r²SCAN+rVV10 gives PdPtSe4 in C2/m an elastic modulus c$_{11}$ of 64.7 GPa, an elastic modulus c$_{12}$ of 58.7 GPa, an elastic modulus c$_{13}$ of 35.8 GPa, an elastic modulus c$_{22}$ of 170 GPa, an elastic modulus c$_{23}$ of 35.4 GPa and an elastic modulus c$_{33}$ of 148 GPa.
PET-MAD-S 1.6 (machine-learned potential) predicts that TlIF6 in R-3m (remark: without LO-TO splitting) has an ω$_{max}$(Γ) of 582 cm-1.
r²SCAN+U predicts that Li$_2$Mn$_3$CrO$_8$ in C2/m, no. 12 has a magnetisation μ$_{0M}$ of 0.59 T.
the Bethe-Salpeter equation (on r²SCAN's bands) predicts that ordered Ga$_{0.5}$Al$_{0.5}$PO$_4$ in C2, no. 5 has a BSE-calculated electron–hole binding energy of the lowest-lying spin-singlet exciton of 1.313 eV, an E(S$_1$) − E(T$_1$) of 308.4 meV, a lowest bright exciton oscillator strength for optimally polarised light of 1.24 per nm³, a total oscillator strength of the lowest bright exciton of 0.41 per nm³, an offset above S$_1$ of the lowest singlet exciton that is not optically dark of 0.000 meV and an energy of the first bright exciton relative to the lowest singlet exciton of 375 meV.
r²SCAN+rVV10 gives Y$_3$Ag$_3$ZrTe$_8$ in R-3m, no. 166 an E_above_hull of 72 meV per atom, a cohesive energy E$_c$ of 4.24 eV/atom, a density ρ of 6.26 g/cm³ and an energy of formation including the spin-orbit interaction of -0.997 eV/atom.
r²SCAN+U predicts that FeHfSbO6 in P42nm (at 600 K) has a grain-interior phonon thermal conductivity parallel to a at 100 nm grain size of 4.3 W/m-K, an intragrain lattice thermal conductivity along b for a grain size of 100 nm of 4.3 W/m-K and a κ$_L$ ∥ c (within one 100 nm grain) of 3.7 W/m-K.
r²SCAN+rVV10 with HSE06 band edges gives C$_{16}$H$_6$O$_8$Pb$_2$ in C2/m, no. 12 a p-type Fermi-level pinning energy relative to the valence band maximum of 0.80 eV and an n-type Fermi-level limit below the conduction band edge of 0.61 eV.
r²SCAN+U gives tavorite-type LiFe(SO$_4$)F a modulus of elasticity in shear of 26.4 GPa, a modulus of elasticity in tension of 69.2 GPa, a Poisson's ratio of 0.31, a density ρ of 3.23 g/cm³, a bulk modulus B of 57.6 GPa and a universal anisotropic index of 1.1. In the lab, it shows a density of 3.23 g/cm³ (triclinic).